DFT results

orthorhombic PbTlI$_3$ [No. 63]
functional: PBE
density: 6.04 g/cm³
energy above competing phases: 11 meV/atom
cohesive energy: 2.44 eV/atom
observed: density = 6.6 g/cm³ (measured density)

cubic InPtTe [No. 216]
functional: PBEsol
density: 10.43 g/cm³
states at Fermi level: 0.52 per eV per atom

trigonal AlPO$_4$ [No. 144]
functional: r2SCAN
density: 2.18 g/cm³
energy above competing phases: 10 meV/atom
cohesive energy: 5.91 eV/atom
observed: AlPO4 (phase not stated): density = 2.57 g/cm³ (single crystal)

PbSe2F10 [P-4m2]
functional: r2SCAN
density: 4.48 g/cm³
energy above competing phases: 49 meV/atom
cohesive energy: 3.22 eV/atom

cubic GaTlCs$_2$F$_6$ [No. 225]
functional: r2SCAN
density: 5.65 g/cm³
energy above competing phases: -20 meV/atom
cohesive energy: 4.00 eV/atom

monoclinic Co$_4$FeMn$_3$P$_4$ [No. 6]
functional: PBE
density: 7.18 g/cm³
energy above competing phases: 3 meV/atom
cohesive energy: 4.83 eV/atom
states at Fermi level: 0.37 per eV per atom

monoclinic AlIrNiSi [No. 4], non-spin-polarized
functional: r2SCAN
density: 10.02 g/cm³
cohesive energy: 5.74 eV/atom
states at Fermi level: 0.10 per eV per atom

LaAl [Cmcm]
functional: PBEsol
density: 4.890 g/cm³
mean distance to the nearest neighbour: 2.939 Å
lattice constant a: 4.493 Å
lattice constant b: 11.67 Å
lattice constant c: 4.297 Å
mean distance from the Al site to its 2 nearest neighbours: 2.624 Å

orthorhombic HfCuKTe$_3$ [No. 63]
functional: r2SCAN
density: 6.23 g/cm³
cohesive energy: 3.89 eV/atom
states at Fermi level: 0.02 per eV per atom

Ag2InAlTe4 [I-4]
functional: r2SCAN+rVV10
density: 5.66 g/cm³
energy above competing phases: 0 meV/atom
cohesive energy: 3.20 eV/atom

cubic perovskite CaCsCl$_3$
functional: r2SCAN+rVV10
density: 3.00 g/cm³
energy above competing phases: -19 meV/atom
cohesive energy: 4.08 eV/atom
observed: density = 2.9 g/cm³

monoclinic In$_2$Te$_3$Se$_2$ [No. 12]
functional: r2SCAN+rVV10
density: 5.54 g/cm³
energy above competing phases: 17 meV/atom
cohesive energy: 3.01 eV/atom

trigonal Al$_2$EuC$_2$ [No. 164]
functional: PBE
density: 5.60 g/cm³
energy above competing phases: 46 meV/atom
cohesive energy: 5.11 eV/atom
states at Fermi level: 0.44 per eV per atom

tetragonal U$_3$K$_2$O$_9$ [No. 99]
functional: r2SCAN+U
density: 6.70 g/cm³

tetragonal SnK$_2$Te$_5$ [No. 140]
functional: r2SCAN
density: 4.84 g/cm³
energy above competing phases: -16 meV/atom
cohesive energy: 2.69 eV/atom
observed: density = 5.02 g/cm³ (tetragonal, X-ray density)

RbPbF3 [R3c]
functional: r2SCAN+rVV10
density: 5.84 g/cm³
cohesive energy: 4.03 eV/atom

trigonal Nb$_2$LiSe$_4$ [No. 164]
functional: r2SCAN+rVV10
density: 6.12 g/cm³
cohesive energy: 4.86 eV/atom
states at Fermi level: 0.49 per eV per atom

Li2RuZnP2 [P4/nmm]
functional: r2SCAN
density: 4.28 g/cm³
energy above competing phases: 48 meV/atom
cohesive energy: 3.62 eV/atom
states at Fermi level: 0.15 per eV per atom

tetragonal PdHgCs$_2$Cl$_6$ [No. 123]
functional: r2SCAN+rVV10
density: 4.80 g/cm³
energy above competing phases: 23 meV/atom
cohesive energy: 2.92 eV/atom

K4Na2Os2O11 [P4mm]
functional: r2SCAN
density: 4.42 g/cm³
energy above competing phases: -15 meV/atom
cohesive energy: 4.33 eV/atom

spinel Ni$_2$GeO$_4$
functional: PBE
density: 5.87 g/cm³
energy above competing phases: 81 meV/atom
cohesive energy: 4.76 eV/atom

tetragonal Bi$_2$YNaCs$_2$ [No. 115]
functional: r2SCAN+rVV10
density: 5.28 g/cm³
energy above competing phases: 29 meV/atom
cohesive energy: 2.77 eV/atom

NbNiSn [P63mc]
functional: r2SCAN
density: 8.87 g/cm³
energy above competing phases: 83 meV/atom
cohesive energy: 4.99 eV/atom
states at Fermi level: 0.42 per eV per atom

monoclinic CuBaN [No. 15]
functional: r2SCAN+rVV10
density: 5.86 g/cm³
energy above competing phases: -29 meV/atom
cohesive energy: 4.24 eV/atom

Fe5O3Cl9 [Amm2]
functional: r2SCAN+U+rVV10
density: 3.18 g/cm³

tetragonal Fe$_2$TlS$_2$ [No. 139]
functional: r2SCAN
density: 6.41 g/cm³
energy above competing phases: 60 meV/atom
cohesive energy: 3.89 eV/atom
states at Fermi level: 0.47 per eV per atom

tetragonal Rh$_2$H$_3$ [No. 115]
functional: PBEsol
density: 9.33 g/cm³
states at Fermi level: 0.82 per eV per atom

cubic RhOsTi$_2$ [No. 225]
functional: PBEsol
density: 11.22 g/cm³
states at Fermi level: 0.86 per eV per atom

trigonal Li$_5$SCl$_3$ [No. 156]
functional: r2SCAN+rVV10
density: 1.71 g/cm³
energy above competing phases: 38 meV/atom
cohesive energy: 3.56 eV/atom

monoclinic FeAsP$_3$ [No. 15]
functional: r2SCAN+rVV10
density: 5.00 g/cm³
energy above competing phases: 60 meV/atom
cohesive energy: 3.99 eV/atom

monoclinic NaSbTeSe [No. 6]
functional: r2SCAN
density: 4.75 g/cm³
energy above competing phases: -2 meV/atom
cohesive energy: 2.76 eV/atom

hexagonal TiAlNaO$_4$ [No. 174]
functional: r2SCAN
density: 3.92 g/cm³
energy above competing phases: 52 meV/atom
cohesive energy: 5.96 eV/atom